First-principles data

crystal; symmetry; method; result
Cs3NaSn4; Cmcm; DFT-PBE; "volume of the unit cell 1431 Å³; number of atoms in the cell 32; volume per atom 44.73 Å³"
cubic Laves phase LaAl2; -; PBE+D3; "volume of the unit cell (Z = 8) 519.4 Å³; volume per atom 21.64 Å³"
Hg3Se2Br2; C2/m, no. 12; DFT (LDA); "volume of the unit cell 1521 Å³; number of formula units Z 8"
Ti2VSnB4; P-6m2, no. 187; DFT-r2SCAN; volume of the unit cell (8 atoms) 86.56 Å³
Sc2RuZn; P4/mmm; DFT-r2SCAN; "volume of the unit cell (Z = 1) 69.88 Å³; volume per atom 17.47 Å³"
Ga3PBiSb; Imm2, no. 44; DFT-PBE; "volume of the unit cell 333.4 Å³; number of atoms in the cell 12"
In2GaYN4; Amm2, no. 38; DFT-PBEsol; "volume of the unit cell 240.0 Å³; number of atoms in the cell 16"
PrZnSb2; P4/nmm, no. 129; r2SCAN+rVV10; "volume of the unit cell 205.8 Å³; number of atoms in the cell 8"
MgZnW2N4; Imm2; PET-OMAD-S (machine-learned potential); volume of the unit cell (32 atoms) 311.2 Å³
LiScPd2; P4/mmm, no. 123; PET-OMAD-S (machine-learned potential); volume of the unit cell (Z = 1) 60.61 Å³
ScTiGa2; Pmm2, no. 25; DFT-PBEsol; volume of the unit cell (Z = 1) 70.98 Å³
Rb3YF6; I4/mmm; DFT-HSE06; "volume of the unit cell 487.6 Å³; number of formula units Z 2"
Mn3Al2Si3O12; Ia-3d; r2SCAN+U; "volume of the unit cell 1570 Å³; number of atoms in the cell 160"
CoCu3; C2/m, no. 12; MACE-MPA-0 (machine-learned potential); volume of the unit cell (Z = 2) 93.49 Å³
Y4MgZn; P4/mmm, no. 123; DFT-r2SCAN; "volume of the unit cell 168.5 Å³; number of formula units Z 1; volume per atom 28.08 Å³"
Ta6FeAlGa; P-6, no. 174; SevenNet-l3i5 (machine-learned potential); "volume of the unit cell 153.8 Å³; number of atoms in the cell 9; volume per atom 17.09 Å³"
Na2Li3IrO6; C2/m, no. 12; DFT-r2SCAN; volume of the unit cell (24 atoms) 244.8 Å³
Ag2GaBO4; R-3m, no. 166; DFT-r2SCAN; volume of the unit cell (hexagonal axes, Z = 3) 305.8 Å³
B31 MnP; -; DFT-PBE; volume of the unit cell (Z = 4) 95.77 Å³
Chevrel-phase BiMo6Se8; -; DFT-r2SCAN; volume of the unit cell (hexagonal axes, 45 atoms) 951.7 Å³
Zr6CI12; R-3, no. 148; r2SCAN+rVV10; volume of the unit cell (hexagonal axes, 57 atoms) 1852 Å³
Ni2In; C2/m, no. 12; DFT-PBEsol; "volume of the unit cell 162.4 Å³; number of atoms in the cell 12; volume per atom 13.53 Å³"
KV3Si2O9; P63/mmc, no. 194; r2SCAN+U; volume of the unit cell (Z = 2) 380.1 Å³
Mg2PdNi; P4/mmm, no. 123; DFT-HSE06; "volume of the unit cell 59.34 Å³; number of formula units Z 1"